Calculated properties

Formula & Space group & Theory & Remark & Result \\
\hline
tetragonal Mg$_6$GeN$_2$Se & P4/mmm & HSE & - & unit cell volume 151.4 Å³; number of atoms in the cell 10 \\
AgAlTe2 & Amm2 & GGA-PBEsol & - & volume of the unit cell 970.9 Å³; number of atoms in the cell 32; volume per atom 30.34 Å³ \\
monoclinic RuCo$_4$Rh$_4$ & Cm & MACE-MPA-0 (machine-learned potential) & - & unit cell volume 233.4 Å³; number of formula units Z 2 \\
CoNi3Si4 & Pm & GFN1-xTB (tight binding) & doubtful: it relaxed to a cell whose proportions differ from the given one's by over 8% & cell volume (Z = 1) 106.4 Å³ \\
orthorhombic GeSe & - & rev-vdW-DF2 & - & cell volume V 187.0 Å³; number of formula units Z 4; volume per atom 23.37 Å³ \\
tetragonal ZrSiS & P4/nmm & DFT-LDA & - & unit-cell volume (6 atoms) 97.30 Å³ \\
monoclinic Li2ZnB2O5 & Cm & r²SCAN & - & cell volume (20 atoms) 199.6 Å³ \\
tetragonal CsAuBr3 perovskite & - & revPBE+D3 & - & unit cell volume (Z = 4) 694.6 Å³; volume per atom 34.73 Å³ \\
orthorhombic BaCaBeN$_2$ & Cmcm & AM05 & - & volume of the conventional unit cell 345.7 Å³; number of formula units Z 4; volume per atom 17.29 Å³ \\
hexagonal Ru$_3$Sb & P6$_3$/mmc & r²SCAN & - & volume of the conventional unit cell 121.0 Å³; number of atoms in the cell 8 \\
trigonal CsScCdBr$_6$ & P312 & GGA-PBEsol & - & unit-cell volume (Z = 1) 340.1 Å³ \\
Pb2NiWO6 & C2/m & GGA-PBEsol & - & unit cell volume (Z = 2) 246.3 Å³ \\
orthorhombic Fe$_3$Co$_3$Pt$_2$ & Fmmm & N12 & - & unit cell volume 385.9 Å³; number of formula units Z 4 \\
MgCdS2 & C2/m & PET-OMat-S (machine-learned potential) & - & unit cell volume 199.3 Å³; number of atoms in the cell 8 \\
orthorhombic Ba$_2$SmInSe$_5$ & Cmc2$_1$ & r²SCAN & - & unit-cell volume (36 atoms) 1110 Å³ \\
SmTbCF2 & P3m1 & r²SCAN & - & volume of the conventional unit cell 77.05 Å³; number of formula units Z 1; volume per atom 15.41 Å³ \\
hexagonal Fe$_2$BP$_3$O$_{12}$ & P6$_3$/m & AM05 & - & conventional cell volume 424.4 Å³; number of formula units Z 2; volume per atom 11.79 Å³ \\
TiFePd2 & I4/mmm & r²SCAN & doubtful & cell volume (8 atoms) 114.8 Å³ \\
orthorhombic Nb$_2$OC & Imm2 & GGA-PBEsol & - & volume of the unit cell 88.39 Å³; number of atoms in the cell 8 \\
tetragonal CaScSb & P4/nmm & r²SCAN+rVV10 & - & volume of the conventional unit cell (Z = 2) 162.1 Å³ \\
triclinic Mn$_7$Al$_2$O$_{10}$ & P1 & r²SCAN+U & - & cell volume (Z = 1) 247.8 Å³; volume per atom 13.04 Å³ \\
alpha-MoB$_2$ & - & WC & - & unit cell volume 25.98 Å³; number of atoms in the cell 3 \\
Th7Te12 & P-6 & r²SCAN+rVV10 & - & volume of the conventional unit cell (Z = 1) 591.5 Å³ \\
tetragonal (NO)(BrF$_4$) & I4cm & r²SCAN+rVV10 & - & volume of the conventional unit cell 399.6 Å³; number of formula units Z 4 \\
orthorhombic SnP$_2$S & Pmn2$_1$ & optB86b-vdW & - & cell volume 170.4 Å³; number of atoms in the cell 8 \\
cubic Li$_2$BeSi & F$\bar{4}$3m & r²SCAN & - & cell volume V (16 atoms) 188.3 Å³ \\
tetragonal Mg$_6$SeS$_5$ & P$\bar{4}$m2 & HSE & - & unit-cell volume (Z = 1) 343.4 Å³ \\
tetragonal LuInOSe$_2$ & P4/nmm & HSE & - & cell volume 207.1 Å³; number of atoms in the cell 10 \\
cubic HfS$_2$ & Fd$\bar{3}$m & r²SCAN & - & unit cell volume 1102 Å³; number of atoms in the cell 48; volume per atom 22.95 Å³ \\
monoclinic ZrTiO$_4$ & P2$_1$ & PBE+U & - & cell volume V (12 atoms) 133.1 Å³ \\
monoclinic MgBe$_2$Cl$_6$ & C2 & r²SCAN+rVV10 & - & conventional cell volume 399.4 Å³; number of atoms in the cell 18 \\
GaSc4InN6 & P3m1 & r²SCAN & - & unit-cell volume 135.0 Å³; number of formula units Z 1; volume per atom 11.25 Å³ \\